r²SCAN run on La3Fe4Ga4 [I-43m] finished: Vzz(La) = -19.0 ×10²¹ V/m², asymmetry parameter of the electric field gradient at La = 0.11, magnitude of CQ(La) = 94.8 MHz, maximum lanthanum nuclear quadrupole resonance (NQR) frequency = 20.3 MHz, Vzz(Fe) = -4.40 ×10²¹ V/m², asymmetry parameter of the electric field gradient at Fe = 0.63
r²SCAN+U run on Rb2CeInBr6 [P2_1/c] finished: Vzz(Rb) = -1.53 ×10²¹ V/m², asymmetry parameter of the electric field gradient at Rb = 0.90, magnitude of CQ(Rb) = 4.95 MHz, maximum rubidium nuclear quadrupole resonance (NQR) frequency = 2.79 MHz, Vzz(In) = -1.18 ×10²¹ V/m², asymmetry parameter of the electric field gradient at In = 0.83
r²SCAN run on HfCuSi2 [P4/nmm] finished: Vzz(Hf) = -0.17 ×10²¹ V/m², asymmetry parameter of the electric field gradient at Hf = 0.00, magnitude of CQ(Hf) = 13.9 MHz, maximum hafnium nuclear quadrupole resonance (NQR) frequency = 2.98 MHz, Vzz(Cu) = 0.92 ×10²¹ V/m², asymmetry parameter of the electric field gradient at Cu = 0.00
r²SCAN run on Nb2MnAl3 [P6_3/mmc] finished: Vzz(Nb) = 1.35 ×10²¹ V/m², asymmetry parameter of the electric field gradient at Nb = 0.84, magnitude of CQ(Nb) = 10.4 MHz, maximum niobium nuclear quadrupole resonance (NQR) frequency = 1.63 MHz, Vzz(Mn) = 1.71 ×10²¹ V/m², asymmetry parameter of the electric field gradient at Mn = 0.18
r²SCAN+rVV10 run on C9H6BrClO [P2_1/c] finished: Vzz(O) = -16.5 ×10²¹ V/m², asymmetry parameter of the electric field gradient at O = 0.23, magnitude of CQ(O) = 10.2 MHz, maximum oxygen nuclear quadrupole resonance (NQR) frequency = 3.04 MHz, Vzz(Br) = 74.6 ×10²¹ V/m², asymmetry parameter of the electric field gradient at Br = 0.04
r²SCAN run on CaYPt2Ga2 [P-3m1] finished: Vzz(Ca) = -1.81 ×10²¹ V/m², asymmetry parameter of the electric field gradient at Ca = 0.00, magnitude of CQ(Ca) = 1.78 MHz, maximum calcium nuclear quadrupole resonance (NQR) frequency = 0.382 MHz, Vzz(Y) = -2.14 ×10²¹ V/m², asymmetry parameter of the electric field gradient at Y = 0.00
r²SCAN run on Hf2NbFe8Al [R3m] finished: Vzz(Nb) = 1.72 ×10²¹ V/m², asymmetry parameter of the electric field gradient at Nb = 0.00, magnitude of CQ(Nb) = 13.3 MHz, maximum niobium nuclear quadrupole resonance (NQR) frequency = 2.22 MHz, Vzz(Al) = -0.25 ×10²¹ V/m², asymmetry parameter of the electric field gradient at Al = 0.00
r²SCAN run on SrMg2In3 [P6_3/mmc] finished: Vzz(Sr) = -0.54 ×10²¹ V/m², asymmetry parameter of the electric field gradient at Sr = 0.00, magnitude of CQ(Sr) = 4.00 MHz, maximum strontium nuclear quadrupole resonance (NQR) frequency = 0.667 MHz, Vzz(Mg) = 0.97 ×10²¹ V/m², asymmetry parameter of the electric field gradient at Mg = 0.00
r²SCAN run on CuScSnSe3 [P21/m] finished: Vzz(Cu) = 1.53 ×10²¹ V/m², asymmetry parameter of the electric field gradient at Cu = 0.29, magnitude of CQ(Cu) = 8.16 MHz, maximum copper nuclear quadrupole resonance (NQR) frequency = 4.14 MHz, Vzz(Sc) = -1.14 ×10²¹ V/m², asymmetry parameter of the electric field gradient at Sc = 0.35
r²SCAN run on BaNiGe [C2/m] finished: Vzz(Ba) = 6.32 ×10²¹ V/m², asymmetry parameter of the electric field gradient at Ba = 0.85, magnitude of CQ(Ba) = 36.1 MHz, maximum barium nuclear quadrupole resonance (NQR) frequency = 20.1 MHz, Vzz(Ni) = -3.55 ×10²¹ V/m², asymmetry parameter of the electric field gradient at Ni = 0.26
r²SCAN run on LaSe2F [Imma] finished: Vzz(La) = 9.97 ×10²¹ V/m², asymmetry parameter of the electric field gradient at La = 0.99, magnitude of CQ(La) = 49.7 MHz, maximum lanthanum nuclear quadrupole resonance (NQR) frequency = 9.51 MHz, Vzz(F) = -2.96 ×10²¹ V/m², asymmetry parameter of the electric field gradient at F = 0.12
r²SCAN+U run on TaVO4 [Cmmm] finished: Vzz(Ta) = 22.6 ×10²¹ V/m², asymmetry parameter of the electric field gradient at Ta = 0.95, magnitude of CQ(Ta) = 1736 MHz, maximum tantalum nuclear quadrupole resonance (NQR) frequency = 336 MHz, Vzz(V) = 8.31 ×10²¹ V/m², asymmetry parameter of the electric field gradient at V = 0.25
r²SCAN+rVV10 run on Fr4CdBi2 [R-3m] finished: Vzz(Cd) = -26.8 ×10²¹ V/m², asymmetry parameter of the electric field gradient at Cd = 0.00, Vzz(Bi) = 39.1 ×10²¹ V/m², asymmetry parameter of the electric field gradient at Bi = 0.00, magnitude of CQ(Bi) = 399 MHz, maximum bismuth nuclear quadrupole resonance (NQR) frequency = 66.6 MHz
r²SCAN+U run on Zn3Cr4PaO12 [Im-3] finished: Vzz(Zn) = 17.2 ×10²¹ V/m², asymmetry parameter of the electric field gradient at Zn = 0.19, magnitude of CQ(Zn) = 50.7 MHz, maximum zinc nuclear quadrupole resonance (NQR) frequency = 15.1 MHz, Vzz(Cr) = -1.03 ×10²¹ V/m², asymmetry parameter of the electric field gradient at Cr = 0.79
r²SCAN run on Ba3Ni2P4 [C2/m] finished: Vzz(Ni) = 3.89 ×10²¹ V/m², asymmetry parameter of the electric field gradient at Ni = 0.44, magnitude of CQ(Ni) = 15.2 MHz, maximum nickel nuclear quadrupole resonance (NQR) frequency = 7.86 MHz
r²SCAN run on BaSr2O3 [P-3m1] finished: Vzz(Ba) = -9.58 ×10²¹ V/m², asymmetry parameter of the electric field gradient at Ba = 0.00, magnitude of CQ(Ba) = 54.6 MHz, maximum barium nuclear quadrupole resonance (NQR) frequency = 27.3 MHz, Vzz(Sr) = 1.84 ×10²¹ V/m², asymmetry parameter of the electric field gradient at Sr = 0.00
r²SCAN+rVV10 run on Y5CTe5 [C2/m] finished: Vzz(C) = 2.20 ×10²¹ V/m², asymmetry parameter of the electric field gradient at C = 0.27
r²SCAN run on Ru6Al5As [Immm] finished: Vzz(As) = -1.45 ×10²¹ V/m², asymmetry parameter of the electric field gradient at As = 0.06, magnitude of CQ(As) = 10.9 MHz, maximum arsenic nuclear quadrupole resonance (NQR) frequency = 5.44 MHz
r²SCAN run on SrYCuSe2S [Cmcm] finished: Vzz(S) = 4.74 ×10²¹ V/m², asymmetry parameter of the electric field gradient at S = 0.70, magnitude of CQ(S) = 7.95 MHz, maximum sulfur nuclear quadrupole resonance (NQR) frequency = 4.29 MHz
r²SCAN run on La6MgAg5 [Immm] finished: Vzz(Mg) = -0.32 ×10²¹ V/m², asymmetry parameter of the electric field gradient at Mg = 0.25, magnitude of CQ(Mg) = 1.56 MHz, maximum magnesium nuclear quadrupole resonance (NQR) frequency = 0.461 MHz
r²SCAN run on BaIn2Sn3 [P6/mmm] finished: Vzz(Ba) = 2.27 ×10²¹ V/m², asymmetry parameter of the electric field gradient at Ba = 0.00, magnitude of CQ(Ba) = 13.0 MHz, maximum barium nuclear quadrupole resonance (NQR) frequency = 6.48 MHz, Vzz(In) = -1.54 ×10²¹ V/m², asymmetry parameter of the electric field gradient at In = 0.00
r²SCAN+rVV10 run on K2Cd2SeS2 [C2/m] finished: Vzz(Se) = 30.8 ×10²¹ V/m², asymmetry parameter of the electric field gradient at Se = 0.28, Vzz(S) = 3.32 ×10²¹ V/m², asymmetry parameter of the electric field gradient at S = 0.46, magnitude of CQ(S) = 5.57 MHz, maximum sulfur nuclear quadrupole resonance (NQR) frequency = 2.88 MHz
r²SCAN run on PdVS2 [R-3m] finished: Vzz(V) = -5.59 ×10²¹ V/m², asymmetry parameter of the electric field gradient at V = 0.31, magnitude of CQ(V) = 7.03 MHz, maximum vanadium nuclear quadrupole resonance (NQR) frequency = 1.49 MHz, Vzz(S) = 1.33 ×10²¹ V/m², asymmetry parameter of the electric field gradient at S = 0.10
r²SCAN run on Sc6P2TeSe3 [C2/m] finished: Vzz(P) = -0.45 ×10²¹ V/m², asymmetry parameter of the electric field gradient at P = 0.42, Vzz(Te) = 4.21 ×10²¹ V/m², asymmetry parameter of the electric field gradient at Te = 0.09
r²SCAN run on Fe3Pd4Cu2 [C2/m] finished: Vzz(Cu) = -1.09 ×10²¹ V/m², asymmetry parameter of the electric field gradient at Cu = 0.71, magnitude of CQ(Cu) = 5.80 MHz, maximum copper nuclear quadrupole resonance (NQR) frequency = 3.14 MHz
r²SCAN run on Ti4Nb3Rh [Pmmm] finished: Vzz(Rh) = 7.89 ×10²¹ V/m², asymmetry parameter of the electric field gradient at Rh = 0.65
r²SCAN run on Ta8Tc [I4/mmm] finished: Vzz(Tc) = 2.99 ×10²¹ V/m², asymmetry parameter of the electric field gradient at Tc = 0.00, magnitude of CQ(Tc) = 9.32 MHz, maximum technetium nuclear quadrupole resonance (NQR) frequency = 1.55 MHz
r²SCAN run on Rb2KCmF6 [P2_1/c] finished: Vzz(Rb) = -2.84 ×10²¹ V/m², asymmetry parameter of the electric field gradient at Rb = 0.71, magnitude of CQ(Rb) = 9.17 MHz, maximum rubidium nuclear quadrupole resonance (NQR) frequency = 4.96 MHz, Vzz(K) = -0.77 ×10²¹ V/m², asymmetry parameter of the electric field gradient at K = 0.26
r²SCAN+rVV10 run on KTlTe [Pnma] finished: Vzz(K) = 1.18 ×10²¹ V/m², asymmetry parameter of the electric field gradient at K = 0.30, magnitude of CQ(K) = 1.71 MHz, maximum potassium nuclear quadrupole resonance (NQR) frequency = 0.870 MHz, Vzz(Tl) = 3.37 ×10²¹ V/m², asymmetry parameter of the electric field gradient at Tl = 0.89
r²SCAN run on ZrTiSe3 [C2/m] finished: Vzz(Zr) = 2.07 ×10²¹ V/m², asymmetry parameter of the electric field gradient at Zr = 0.71, magnitude of CQ(Zr) = 8.81 MHz, maximum zirconium nuclear quadrupole resonance (NQR) frequency = 2.45 MHz, Vzz(Ti) = 2.10 ×10²¹ V/m², asymmetry parameter of the electric field gradient at Ti = 0.71
r²SCAN+rVV10 run on RaIF [P4/nmm] finished: Vzz(Ra) = 14.2 ×10²¹ V/m², asymmetry parameter of the electric field gradient at Ra = 0.00, Vzz(I) = 0.152 ×10²¹ V/m², asymmetry parameter of the electric field gradient at I = 0.00, magnitude of CQ(I) = 2.52 MHz, maximum iodine nuclear quadrupole resonance (NQR) frequency = 0.757 MHz
r²SCAN run on CsSF5 [P21/m] finished: Vzz(Cs) = -2.89 ×10²¹ V/m², asymmetry parameter of the electric field gradient at Cs = 0.88, magnitude of CQ(Cs) = 0.240 MHz, maximum cesium nuclear quadrupole resonance (NQR) frequency = 0.047 MHz, Vzz(S) = -13.8 ×10²¹ V/m², asymmetry parameter of the electric field gradient at S = 0.01